DFT results

HfTiZn3 [Cmcm] by DFT (r2SCAN) => plasma frequency ωp 3.46 eV, Fermi velocity vF (rms) 3.43 ×10⁵ m/s, ρλ 15.1 ×10⁻¹⁶ Ω m², plasma frequency along the direction where it is lowest 2.15 eV, maximum Drude plasma frequency 4.44 eV, ρλ product along the best axis 9.75 ×10⁻¹⁶ Ω m²
Ca2CeThP4 [P2/m] by r2SCAN+rVV10 => electric field gradient Vzz at Th 9.92 ×10²¹ V/m², ηQ(Th) 0.07, Th NQCC (absolute value) 746 MHz, frequency of the uppermost Th NQR line 223 MHz
ScTi2Ni2 [P4/mbm] by DFT (r2SCAN) => Ti NQCC (absolute value) 13.2 MHz, frequency of the uppermost Ti NQR line 2.82 MHz, electric field gradient Vzz at Ni 3.78 ×10²¹ V/m², ηQ(Ni) 0.61, Ni NQCC (absolute value) 14.8 MHz, frequency of the uppermost Ni NQR line 7.85 MHz
ZnThN2 [P6_3/mmc], temperature: 300 by Boltzmann equation in r2SCAN => κl,avg at T = 300 K (r²SCAN) 19.9 W/m-K, κ_lat along the lowest-conductivity axis (T = 300 K, BTE, r²SCAN) 19.39 W/m-K, highest-to-lowest directional ratio of lattice thermal conductivity κl at 300 K obtained by solving the BTE with r2SCAN force constants 1.08, r2SCAN Boltzmann-equation mean phonon linewidth relative to frequency at 300 K 1.65 %, coherence fraction κC/(κP + κC) at 300 K from r2SCAN BTE calculations 0.53 %
CaAuPtGe2 [I-4m2] by PET-OMAD-S (machine-learned potential) => frequency of the lowest Γ-point optical mode (negative values denote imaginary frequencies) 16.59 cm^-1
CrIrAl2 [Fm-3m] by DFT (r2SCAN) => saturation magnetisation μ_0M_s 0.69 T, spin polarization at the Fermi level 70 %
CdGe2As2 [R-3m] by r2SCAN+rVV10 => mass density 6.536 g/cm^3, mean nearest-neighbor separation 2.625 Å, lattice parameter along the a axis 3.815 Å, length of lattice vector c 24.64 Å, average Ge-site bond length (3 nearest neighbors) 2.561 Å
In3As2Sb [P3m1] by PBEsol0 (remark: doubtful: the run may have ended in a false, metastable or unconverged electronic or spin state) => theoretical Eg^dir 0.420 eV
CaPdPtIn5 [Imm2] by DFT (r2SCAN) => plasma frequency ωp 4.77 eV, Fermi velocity vF (rms) 8.31 ×10⁵ m/s, ρλ 18.9 ×10⁻¹⁶ Ω m², plasma frequency along the direction where it is lowest 4.44 eV, maximum Drude plasma frequency 5.27 eV, ρλ product along the best axis 15.5 ×10⁻¹⁶ Ω m²
Hf2Au [I4/mmm] by AM05 => enthalpy of formation -0.44 eV/atom
Pt2Zn [P2/m] by DFT (r2SCAN) => CIELAB lightness 83, color coordinate a* 0.00, colour coordinate b* 3, chroma C* 3
Fe6CoAl [P4/mmm] by DFT (r2SCAN) => average volume of iron atoms by Bader partitioning 12.5 Å^3, average volume of cobalt atoms by Bader partitioning 11.8 Å^3, average volume of aluminum atoms by Bader partitioning 7.9 Å^3
NdMnSbO [P4/nmm] by DFT (r2SCAN) => Sb NQCC (absolute value) 46.8 MHz, frequency of the uppermost Sb NQR line 14.0 MHz, electric field gradient Vzz at O 0.053 ×10²¹ V/m², ηQ(O) 0.00, O NQCC (absolute value) 0.033 MHz, frequency of the uppermost O NQR line 0.010 MHz
ordered AlP0.5Sb0.5 [R3m] by GW (G0W0 from r2SCAN) => theoretical energy gap 1.01 eV
Cs2CeSm2S6 [C2/m] by r2SCAN+rVV10 shifted to the HSE06 gap (remark: 4f levels left out) => theoretical absorption onset energy minus bandgap 0.14 eV, direct absorption onset at α = 10 μm⁻¹ 2.80 eV, direct absorption coefficient at 589 nm 0.00 per μm, ideal solar cell efficiency η (thickness L = 0.5 μm, direct absorption) 9.4 %
K2(SH)I [P2_1/m] by r2SCAN+rVV10 => shortest H–S distance 1.35 Å, shortest K–S distance 3.21 Å, shortest K–I distance 3.40 Å